RaBaSe2 in R-3m
functional: HSE
unit cell volume (hexagonal axes, Z = 3): 457.6 Å³

low cristobalite (silicon(IV) oxide)
functional: GGA-PBEsol
unit cell volume: 179.1 Å³
number of formula units Z: 4
volume per atom: 14.92 Å³

Au2HgTl2Bi in R3m
functional: r²SCAN
unit cell volume (hexagonal axes, 18 atoms): 487.6 Å³

Pb4SSe3 in R-3m, rhombohedral
functional: GGA-PBEsol
unit cell volume (hexagonal axes): 665.0 Å³
number of formula units Z: 3

Cu2HgS2SeSnTe in Cm, monoclinic
functional: HSE
unit cell volume: 392.1 Å³
number of formula units Z: 2
volume per atom: 24.51 Å³

lanthanum nickel arsenide LaNi2As2 in Fmmm, orthorhombic
functional: PET-OMat-S (machine-learned potential)
unit cell volume: 348.2 Å³
number of formula units Z: 4

Cu4NiS7Si2 in C2, monoclinic
functional: PET-OMat-S (machine-learned potential)
unit cell volume (Z = 2): 493.2 Å³

indium chromium oxide In2CrO3 in Cm, monoclinic
functional: r2SCAN+U
unit cell volume: 350.6 Å³
number of atoms in the cell: 24

Lu2Ir3Ga in R-3m
functional: PET-OMat-S (machine-learned potential)
unit cell volume (hexagonal axes): 316.5 Å³
number of formula units Z: 3

P4Pd3S2 in Pbca, orthorhombic
functional: r2SCAN+rVV10
unit cell volume: 635.0 Å³
number of atoms in the cell: 36

rhenium silicide Re3Si in Pm-3n, cubic
functional: r²SCAN
unit cell volume: 113.3 Å³
number of atoms in the cell: 8

Hf5Co intermetallic in P4/mmm, tetragonal
functional: PET-OMat-S (machine-learned potential)
unit cell volume: 120.3 Å³
number of atoms in the cell: 6

rubidium chromium fluoride Rb2CrF6 in Fm-3m, cubic
functional: r2SCAN+U
unit cell volume: 612.0 Å³
number of formula units Z: 4
volume per atom: 17.00 Å³

NaBaBi intermetallic in F-43m, cubic
functional: r2SCAN+rVV10
unit cell volume: 510.5 Å³
number of formula units Z: 4
volume per atom: 42.54 Å³

ScMg2Zr2 in I4/mmm
functional: r²SCAN
unit cell volume (10 atoms): 228.2 Å³
volume per atom: 22.82 Å³

Cd3PBrI2 in Pm
functional: AM05
unit cell volume (7 atoms): 249.8 Å³

magnesium tin telluride MgSnTe2 in P4/nmm, tetragonal
functional: PET-OMAD-S (machine-learned potential)
unit cell volume (16 atoms): 455.6 Å³

AgNiCoO4 in P21
functional: r²SCAN
unit cell volume (Z = 4): 321.4 Å³

SrPdCd4 intermetallic in F-43m, cubic
functional: WC
unit cell volume (24 atoms): 508.9 Å³

CuPtAl2 intermetallic in Pmmm, orthorhombic
functional: MACE-MPA-0 (machine-learned potential)
remark: doubtful: it relaxed to a cell whose proportions differ from the given one's by over 8%
unit cell volume (Z = 1): 55.64 Å³

cesium potassium iron iodide CsKFe2I8 in C2/m, monoclinic
functional: r2SCAN+U+rVV10
unit cell volume: 1086 Å³
number of atoms in the cell: 24

barium lanthanum indium selenide BaLa2In2Se7 in Pbam, orthorhombic
functional: vdW-DF-cx
unit cell volume: 646.6 Å³
number of formula units Z: 2
volume per atom: 26.94 Å³

Ti3Zn intermetallic in Pmm2, orthorhombic
functional: WC
unit cell volume: 63.76 Å³
number of atoms in the cell: 4
volume per atom: 15.94 Å³

rutile tin(IV) oxide
functional: PET-OMat-S (machine-learned potential)
unit cell volume (Z = 2): 75.76 Å³
volume per atom: 12.63 Å³

Br2Ca3S2 in R-3m, rhombohedral
functional: r2SCAN+rVV10
unit cell volume (hexagonal axes, 21 atoms): 556.1 Å³

Ge2IrNi7Si6 in Pm, monoclinic
functional: MACE-MPA-0 (machine-learned potential)
unit cell volume (16 atoms): 204.9 Å³

AcBaNO3Si in Pnma, orthorhombic
functional: r²SCAN
unit cell volume: 424.5 Å³
number of atoms in the cell: 28

Y3CuAg2Al3 in P-62m
functional: GGA-PBEsol
unit cell volume (9 atoms): 179.7 Å³
volume per atom: 19.97 Å³

CGeSi2 in P3m1, trigonal
functional: PET-OMat-S (machine-learned potential)
unit cell volume (4 atoms): 61.16 Å³
volume per atom: 15.29 Å³

TaV2Ni intermetallic in Ama2, orthorhombic
functional: SOGGA
unit cell volume (16 atoms): 215.8 Å³

GePPt in P213, cubic
functional: GGA-PBE
unit cell volume: 209.5 Å³
number of atoms in the cell: 12

Cd4MgS3SeTe in Pm, monoclinic
functional: r²SCAN
unit cell volume: 549.7 Å³
number of atoms in the cell: 20